Calculated properties

compound, space group, system, theory, result, measured
double perovskite Ba2MgMoO6, -, Va_Mg, DFT-HSE06, E_CBM - E(+4/+3) 2.44 eV, -
ZnS (zinc sulphide), P3m1, "Cl_S, site 1a at 0 0 0.34", DFT-HSE06, E_CBM - E(+1/0) 0.04 eV, "ZnS (phase not stated): defect level below the conduction band = 0.1 eV (for Cl, donor, Cl on S site)"